DFT results

r²SCAN+U predicts that rhombohedral CoAlO₃ (R3̄) has a rms displacement along one axis at 0 K (Co) of 0.031 Å, a rms displacement along one axis at 0 K (Al) of 0.041 Å and a rms displacement along one axis at 0 K (O) of 0.047 Å. r²SCAN+rVV10 predicts that orthorhombic K₂CuNbSe₄ (Fddd) has a rms displacement along one axis at 0 K (K) of 0.071 Å, a rms displacement along one axis at 0 K (Cu) of 0.053 Å, a rms displacement along one axis at 0 K (Nb) of 0.039 Å and a rms displacement along one axis at 0 K (Se) of 0.051 Å.